1. ZrCuAg (P$\bar{6}$m2): DFT-r2SCAN free-carrier plasma frequency 4.95 eV, v$_F$,rms 5.02 ×10⁵ m/s, interconnect figure of merit ρλ 10.8 ×10⁻¹⁶ Ω m², ħω_p,min 4.57 eV, max. plasma freq. 5.63 eV, product of bulk resistivity and mean free path (ρ$_{0λ}$) along the optimal axis 8.63 ×10⁻¹⁶ Ω m²
2. Pb$_2$AlNbO$_6$ (Fm$\bar{3}$m): MS2 computed direct band gap 2.697 eV
3. MgCd$_2$P$_2$ (P$\bar{3}$m1): r2SCAN shifted to the HSE06 gap computed onset–gap separation (E$_{onset}$ − E$_{gap}$) 0.29 eV, energy at which direct absorption first reaches 10 per micrometre 2.09 eV, α$_{dir}$(589 nm) 11 per μm, theoretical maximum power conversion efficiency of a 0.5 μm thick solar cell from direct absorption 22.4 %
4. HfMnCoPt (Pmmm): DFT (LDA) E$_{MCA}$ (positive: easy axis, negative: easy plane) 0.053 meV/atom, volumetric magnetocrystalline anisotropy K$_{mc}$ (positive for easy axis, negative for easy plane) 0.621 MJ/m³, M$_{orb}$ for the most magnetic atomic species 0.008 μB, ν (Hill average) 0.309, speed of sound (longitudinal, polycrystalline) 4.415 km s⁻¹, speed of sound (shear waves, polycrystal) 2.321 km s⁻¹
5. C$_7$H$_{12}$AgBrN$_2$O$_7$S (P$\bar{1}$): r2SCAN+rVV10 first-neighbor distance r(O–H) 0.97 angstrom, first-neighbor distance r(N–H) 1.02 angstrom, first-neighbor distance r(C–H) 1.08 angstrom, first-neighbor distance r(C–O) 1.26 angstrom, nearest-neighbour C–C distance 1.38 angstrom, first-neighbor distance r(O–S) 1.46 angstrom
6. Tl$_2$InI$_5$ (Cm): r2SCAN+rVV10 number of 5p electrons per iodine atom in filled states 5.2, I 5p-band center vs. VBM (occupied states) -1.33 eV
7. C$_6$H$_5$ClN$_2$O$_2$ (P$\bar{1}$): r2SCAN+rVV10 shifted to the HSE06 gap refractive index at 589 nm in a direction 22° from the b axis 1.54, n (λ = 589 nm, E at 31° to c) 2.18, real part of the refractive index at 589 nm with the electric field 34° off the a axis 2.46
8. Ta4CTe5 (C2/m): DFT-r2SCAN number of 5d electrons per tantalum atom in filled states 4.0, DOS-weighted average of E − E$_F$ over occupied Ta 5d states -3.29 eV, number of 2p electrons per carbon atom in filled states 3.3, DOS-weighted average of E − E$_F$ over occupied C 2p states -5.25 eV, number of 5s electrons per tellurium atom in filled states 1.8, DOS-weighted average of E − E$_F$ over occupied Te 5s states -11.70 eV
9. Cu$_2$MnGeSe$_4$ (Pmn2$_1$): r2SCAN shifted to the HSE06 gap computed onset–gap separation (E$_{onset}$ − E$_{gap}$) 0.07 eV, energy at which direct absorption first reaches 10 per micrometre 1.91 eV, α$_{dir}$(589 nm) 11 per μm, theoretical maximum power conversion efficiency of a 0.5 μm thick solar cell from direct absorption 31.6 %
10. Rh$_4$Pt (I4/m): DFT-PBEsol bulk modulus B 295 GPa
11. BaCdSe$_2$ (100) (Pnma): DFT-r2SCAN E$_{surf}$ 0.50 J/m2
12. Fe$_2$SiP (Pmc2$_1$): DFT-r2SCAN average volume per atom 11.7 Å³ per atom
13. ScWSi (P$\bar{6}$2m): DFT (LDA) ΔH$_f$ -0.45 eV atom⁻¹
14. CsNaSnO$_3$ (Cmcm): r2SCAN shifted to the HSE06 gap energy at which direct absorption first reaches 1 per micrometre 3.86 eV, computed onset–gap separation (E$_{onset}$ − E$_{gap}$) 0.33 eV, energy at which direct absorption first reaches 10 per micrometre 4.99 eV, α$_{dir}$(589 nm) 0.00 per μm, theoretical maximum power conversion efficiency of a 0.5 μm thick solar cell from direct absorption 0.4 %
15. HfSiO4 (I41/amd), B on Si's site next to Si on Hf's site: DFT-r2SCAN acceptor level (0/-1) above E$_v$ 0.75 eV, double acceptor level (-1/-2) above E$_v$ 4.96 eV, triple acceptor level (-2/-3) above E$_v$ 5.53 eV
16. Ga$_2$AlN$_2$As (Imm2), Mg-for-Al substitution, substituted fraction x = 1/5: DFT-HSE06 (remark: doubtful: it includes the strain energy of another functional's geometry) energy of substitution 0.03 eV